Computed values

HISS predicts that ordered InAs<sub>0.5</sub>Sb<sub>0.5</sub> (space group C2/m) has a unit cell volume of 200.5 Å³ and a number of atoms in the cell of 8. GGA-PBEsol predicts that Hg3MgSe2Te2 (space group R3m) has a unit cell volume (hexagonal axes) of 744.7 Å³, a number of atoms in the cell of 24 and a volume per atom of 31.03 Å³. r²SCAN gives zinc-blende InSb (space group F-43m) a unit cell volume of 281.7 Å³, a number of formula units Z of 4 and a volume per atom of 35.22 Å³. r²SCAN predicts that PuULa<sub>2</sub>N<sub>6</sub> (space group P2<sub>1</sub>/c) has a unit cell volume of 303.8 Å³ and a number of formula units Z of 2.